DFT results

According to mBEEF, Ti₃Cr₃C₄ [P3m1, #156] (remark: another spin order may be lower) has a net moment per formula unit of 6.03 μB.
At the sX-LDA level, MnTlSn [I4mm] (remark: another spin order may be lower) shows a total magnetic moment per formula unit of 4.70 μB.
At the HSE06 level, rutile PbO₂ shows a total magnetic moment per formula unit of 0.00 μB.
At the HSE06 level, Cs2FeF7 [I4/mmm] shows a magnetic moment of 0.00 μB/formula unit.
According to LDA (VWN), ScHfCo₂ [Pm3̄m, #221] (remark: doubtful) has a magnetic moment of 0.00 μB per formula unit.
According to r2SCAN, CsKAsP2 [Fmmm] has a magnetic moment per formula unit of 0.00 μB.
At the r2SCAN level, KSbP₂S₆ [P2₁, #4] shows a net magnetic moment per formula unit of 0.00 μB.
According to PBE+D3(BJ), VReS₃Se [P3m1, #156] (remark: another spin order may be lower) has a total spin moment per formula unit of 1.05 μB.